Simulation summary

According to MACE-MPA-0 (machine-learned potential), ZrNbSn [I4/mmm, tetragonal] has a unit cell volume of 256.3 Å³ and a number of atoms in the cell of 12.

According to r2SCAN+rVV10, Hg2Zn3Se5 [C2] has a unit cell volume (20 atoms) of 495.6 Å³.

According to LDA, ordered SnS0.75Se0.25 [Pmmm, orthorhombic] has a unit cell volume of 189.6 Å³ and a number of atoms in the cell of 8.

At the r2SCAN+rVV10 level, BaIn2Ge2As2 [P-3m1, trigonal] shows a unit cell volume (7 atoms) of 193.8 Å³.

At the r2SCAN+rVV10 level, NiCr2S4 [P2_1/m, monoclinic] shows a unit cell volume (Z = 2) of 222.0 Å³.

According to LDA, MgGa2Se4 [P-42m] has a unit cell volume (Z = 1) of 168.4 Å³ and a volume per atom of 24.06 Å³.

According to PBEsol, zinc-blende Si0.5Ge0.5 has a unit cell volume of 170.0 Å³ and a number of atoms in the cell of 8.

According to HSE06, V2MnRu3 [P4/mmm, tetragonal] (remark: not the ground state) has a unit cell volume of 81.89 Å³, a number of formula units Z of 1 and a volume per atom of 13.65 Å³.

At the r²SCAN level, Y2Pt3Si [Pmmn, orthorhombic] shows a unit cell volume of 237.6 Å³ and a number of atoms in the cell of 12.

According to HSE06, CrSe [I4/mmm, tetragonal] has a unit cell volume of 203.5 Å³ and a number of formula units Z of 4.

According to PET-OMAD-S (machine-learned potential), CaAgP [P63/mmc] has a unit cell volume (6 atoms) of 120.7 Å³.

According to HSE06, Zn2SnS4 [I-42m, tetragonal] has a unit cell volume of 321.9 Å³ and a number of formula units Z of 2.